Simulation summary

[r²SCAN] NaSr3Ge2Ta2O12 (Pn-3m): unit cell volume (Z = 2) = 471.6 Å³
[EAM (force field)] β1-Cu3Al: unit-cell volume (16 atoms) = 180.1 Å³